First-principles data

Crystal, Symmetry, Functional, Result
half-Heusler HfPtGe, F-43m, PET-OMat-S (machine-learned potential), unit cell volume (12 atoms) 235.3 Å³; volume per atom 19.61 Å³
PtPdS4, #10, rev-vdW-DF2, unit cell volume 105.4 Å³; number of formula units Z 1
wurtzite InN, -, TPSS, unit cell volume (4 atoms) 63.98 Å³
Ba3LaMo3O12, #2, r2SCAN+U, unit cell volume (38 atoms) 528.6 Å³
Lu2Sc3N5, #71, PBE, unit cell volume (Z = 2) 244.1 Å³; volume per atom 12.20 Å³
K5Cl4I, #166, PET-OMat-S (machine-learned potential), unit cell volume (hexagonal axes) 1051 Å³; number of formula units Z 3
Cs4Sn3PbI12, #6, PET-OMat-S (machine-learned potential), unit cell volume (20 atoms) 952.1 Å³
Cs2Zr11Al3Sb2, #139, r²SCAN, unit cell volume 1061 Å³; number of formula units Z 2
Hg4P2BrCl, #82, MACE-MPA-0 (machine-learned potential), unit cell volume (16 atoms) 492.4 Å³
Ta2Nb3C5, C2/m, r²SCAN, unit cell volume (20 atoms) 224.3 Å³
Hg2BeTe3, #36, SCAN, unit cell volume 709.2 Å³; number of formula units Z 4; volume per atom 29.55 Å³
Hf4GaPbAs6, #121, PET-OMat-S (machine-learned potential), unit cell volume 480.5 Å³; number of atoms in the cell 24; volume per atom 20.02 Å³